Simulation summary

Ag$_{2}$Au$_{8}$Ge in No. 123 | r2SCAN | DOS at the Fermi level (SOC included): 0.30 per eV per atom
Y$_{2}$PtSb in No. 38 | r2SCAN+rVV10 | DOS at the Fermi level (SOC included): 0.38 per eV per atom